Calculations on Cr3PtN (space group No. 2) with DFT-r2SCAN yield a net magnetization of 0.00 Bohr magnetons per atom.
With Boltzmann equation in r2SCAN, we obtain for NaGd4S5 (space group I4/m) (temperature: 300) a mean phonon Γ/ω (r2SCAN, 300 K) of 0.9 % and a relative coherence contribution to the lattice thermal conductivity at 300 K (BTE, r2SCAN) of 0.00 %.
With r2SCAN+rVV10, we obtain for SnAsN (space group No. 14) a density of states at the Fermi level of 0.16 per eV per atom.
Calculations on Ag2CuInF6 (space group P21/c) with DFT-HSE06 yield a theoretical lowest direct bandgap of 0.65 eV.
Calculations on GeF3 (space group No. 225) with DFT-r2SCAN yield a ΔHf of -2.40 eV atom⁻¹.
With DFT-r2SCAN, we obtain for Rh3PtB (space group No. 12) an average Bader volume per Rh atom of 14.3 Å³, an average Bader volume per Pt atom of 16.3 Å³ and an average Bader volume per B atom of 5.7 Å³.
Calculations on Ba3In9Sn2 (space group No. 71) with DFT-r2SCAN yield an average Bader volume per Ba atom of 29.1 Å³, an average Bader volume per In atom of 30.2 Å³ and an average Bader volume per Sn atom of 33.2 Å³.
With r2SCAN+rVV10, we obtain for AgSc5Se8 (space group No. 216) an average second-order on-site IFC of Ag atoms of 64 N/m, an average second-order on-site IFC of Sc atoms of 123 N/m and an average second-order on-site IFC of Se atoms of 109 N/m.